DFT results

Formula & Space group & Method & Result \\
\hline
LaLuSc2O6 & R32 & GGA-PBEsol & unit cell volume (hexagonal axes, 30 atoms) 376.4 Å³ \\
Nb6Mo5Pt & Immm & r2SCAN meta-GGA & unit cell volume (24 atoms) 399.6 Å³; volume per atom 16.65 Å³ \\
Er2Fe2Tl & Cmmm & r2SCAN meta-GGA & conventional cell volume 208.6 Å³; number of formula units Z 2 \\
chalcopyrite CuGaTe$_2$ & - & GGA-PBEsol & volume of the conventional unit cell (16 atoms) 428.0 Å³ \\